DFT results

crystal, functional, result
La2TiO5(001) with a PbSe(110) overlayer, r2SCAN+rVV10, work of separation 0.72 J/m²; shortest distance across 2.23 Å; interface dipole 0.96 eV
LuNiSb(110) with a K2PtS2(011) overlayer, r2SCAN+rVV10, work of separation 1.04 J/m²; shortest distance across 2.20 Å; interface dipole -2.01 eV
F-43m YNiSb(100) on Fm-3m NaI(100), r2SCAN+rVV10, work of separation 0.903 J/m²; shortest distance across 2.79 Å; interface dipole 1.25 eV
orthorhombic BaTiO3(100) with a Rb2O(111) overlayer, r2SCAN+rVV10, work of separation 1.66 J/m²; shortest distance across 1.72 Å; interface dipole -3.14 eV
GaAs(110) with a Ca3PN(110) overlayer, r2SCAN+rVV10, work of separation 0.715 J/m²; shortest distance across 2.91 Å
GeSe(100) with an In4Te3(100) overlayer, r2SCAN+rVV10, work of separation 0.50 J/m²; shortest distance across 2.77 Å; interface dipole 0.42 eV
GeSb2Te4(0001) with a XeF4(11-1) overlayer, r2SCAN+rVV10, work of separation 0.208 J/m²; shortest distance across 3.04 Å; interface dipole 0.426 eV
P42/m PdS(001) on P41212 TeO2(101), r2SCAN+rVV10, work of separation 0.63 J/m²; shortest distance across 2.16 Å; interface dipole 0.92 eV